DFT results

Calculations on orthorhombic Sr$_{12}$Pd$_{5}$In in Immm with DFT-r2SCAN yield a net spin moment of 0.07 μB/atom. Calculations on tetragonal Y$_{5}$Rh$_{2}$In in I4/mcm with DFT-r2SCAN yield a net spin moment of 0.08 μB/atom. With DFT-r2SCAN, we obtain for tetragonal Sr$_{5}$Ga$_{2}$Bi in I4/mcm a net spin moment of 0.29 μB/atom. With r2SCAN+rVV10, we obtain for hexagonal BaZnOSe in P6$_{3}$mc a net spin moment of 0.00 μB/atom. With r2SCAN+U, we obtain for monoclinic K$_{3}$PuV$_{2}$O$_{8}$ in C2/m a net spin moment of 0.36 μB/atom. Calculations on rhombohedral Ba$_{3}$P in R$\bar{3}$m with r2SCAN+rVV10 yield a net spin moment of 0.00 μB/atom. With DFT-r2SCAN, we obtain for Zr5ZnAl4 in P4/mmm a net spin moment of 0.04 μB/atom. With DFT-r2SCAN, we obtain for EuPd2Si2 in I4/mmm (remark: in its own antiferromagnetic order) a net spin moment of 0.00 μB/atom.